We ran DFT-r2SCAN on Pd₆Au₅Al (Cmmm, orthorhombic) and found that its permittivity at 633 nm (ε1) is -8.4 and its permittivity at 633 nm (ε2) is 18.